Calculated properties

copper thiophosphate in I-42m
functional: DFT (r2SCAN)
rms displacement at 298 K (Cu, c): 0.116 Å
rms displacement at 298 K (Cu, perpendicular to c): 0.120 Å
rms displacement at 298 K (P, c): 0.079 Å
rms displacement at 298 K (P, perpendicular to c): 0.080 Å
rms displacement at 298 K (S, c): 0.091 Å
rms displacement at 298 K (S, perpendicular to c): 0.090 Å

CaRhGa in P4/nmm
functional: DFT (r2SCAN)
resistivity times mean free path along worst axis: 118 ×10⁻¹⁶ Ω m²

C<sub>18</sub>H<sub>28</sub>N<sub>2</sub>O<sub>9</sub> in C2
functional: r2SCAN+rVV10
volume: 8.6 Å³/atom

AmTl<sub>5</sub>S<sub>4</sub> in C2/m
functional: r2SCAN+rVV10
electrons per atom (filled shells, Tl 6s): 1.7
band centre from the Fermi level (filled shells, Tl 6s): -4.96 eV
electrons per atom (filled shells, Tl 6p): 1.1
electrons per atom (filled shells, Am 6d): 2.0
electrons per atom (filled shells, Am 5f): 6.4
band centre from the Fermi level (filled shells, Am 5f): -0.93 eV

LaGaO<sub>3</sub>/CaHfO<sub>3</sub> interface grown on CaSnO<sub>3</sub>(001)
functional: a dielectric-dependent hybrid + spin-orbit coupling
remark: this method failed a lab check: barrier for electrons
electron barrier from the first layer into the second: 0.775 eV

Nb5Sb4 in I4/m
functional: DFT (r2SCAN)
reflectance (450 nm): 46 %
reflectance (550 nm): 48 %
reflectance (633 nm): 50 %
reflectance (650 nm): 50 %

W2TaSe4Te2 in P3m1, on the lattice of W2VSe4Te2
functional: hybrid DFT (HSE06)
density of states within about 0.2 eV of the Fermi level: 0.454 states/eV per atom

HfZnBa<sub>2</sub>Te<sub>5</sub> in Cmc2<sub>1</sub>
functional: r2SCAN+rVV10
distance to the next valence band: 0.01 eV

ZnMnLa<sub>2</sub>As<sub>2</sub>S<sub>2</sub> in P-4m2, +1% biaxial strain in the (100) plane, other dimensions held
functional: hybrid DFT (HSE06)
largest spin moment on one atom: 4.253 μB

LaInBi3 in P21/m
functional: r2SCAN+rVV10
states at Fermi level with spin-orbit coupling: 0.36 per eV per atom

GaRuY in Pnma
functional: DFT (r2SCAN)
bulk modulus: 115 GPa

ZnNi<sub>2</sub>Sr<sub>2</sub> in R-3m
functional: r2SCAN+rVV10
remark: elastically unstable
density: 4.45 g/cm³

Ga<sub>2</sub>S<sub>2</sub>Te in Cc
functional: DFT-PBEsol
lowest optical phonon at the zone centre (negative if imaginary): 50.76 cm⁻¹
mean electronic relative permittivity: 7.448
long-wavelength refractive index (mean over directions): 2.729

MnCdNa<sub>2</sub>Br<sub>6</sub> in R3
functional: r2SCAN+U+rVV10
energy above hull: 41 meV/atom
density: 4.19 g/cm³

Sc<sub>4</sub>Au<sub>3</sub>LaO<sub>12</sub> in Im-3, at 600 K
functional: DFT (r2SCAN)
frequency below which heat is carried (50%): 63 cm-1
frequency below which heat is carried (90%): 200 cm-1

Sn<sub>2</sub>OIF in Cccm, temperature: 400
functional: PET-MAD, by classical dynamics at 300 K
linear thermal expansion at 300 K in dynamics under a universal potential: 35.0 10⁻⁶/K

Zr<sub>4</sub>S<sub>5</sub> (2 0 1) surface in C2/m
functional: DFT (r2SCAN)
work function: 3.63 eV

Cr<sub>4</sub>GeC<sub>2</sub>S in P-6m2
functional: DFT (r2SCAN)
plasma frequency: 2.50 eV
rms Fermi velocity: 2.92 ×10⁵ m/s
resistivity times mean free path: 27.3 ×10⁻¹⁶ Ω m²
lowest plasma frequency: 0.97 eV
highest plasma frequency: 2.98 eV
resistivity times mean free path along best axis: 20.1 ×10⁻¹⁶ Ω m²

Bi₄SeSTe₄ in Pm, no. 6
functional: rev-vdW-DF2
mean electron mass: 0.22 m_e

InLaZn<sub>2</sub>Si in I4mm
functional: TASK
density of states within about 0.2 eV of the Fermi level: 0.274 states/eV per atom

Zn<sub>5</sub>AgCu<sub>4</sub> in P4/mmm
functional: DFT (r2SCAN)
unscreened plasma energy of free electrons: 9.06 eV
least unscreened plasma energy over polarisations: 8.29 eV
lowest plasmon: 12.70 eV
plasmonic quality −ε1/ε2 at 633 nm: 9.9
sunlight absorbed by an opaque piece: 17 %
daylight through a 10 nm film: 65 %

Cs<sub>4</sub>IF<sub>3</sub> in Pm-3m
functional: DFT (LDA)
mean electronic relative permittivity: 2.549
long-wavelength refractive index (mean over directions): 1.597
birefringence (extraordinary less ordinary index): 0.000

InAc<sub>2</sub>LiS<sub>5</sub> in Cmc2<sub>1</sub>
functional: DFT (r2SCAN)
field gradient Vzz (Li): -0.069 ×10²¹ V/m²
field gradient's asymmetry (Li): 0.66
quadrupole coupling size (Li): 0.067 MHz
highest NQR line (Li): 0.036 MHz
field gradient Vzz (In): 2.78 ×10²¹ V/m²
field gradient's asymmetry (In): 0.48

NpCeN<sub>3</sub> in Pnma
functional: DFT (r2SCAN)
calculated band gap: 0.00 eV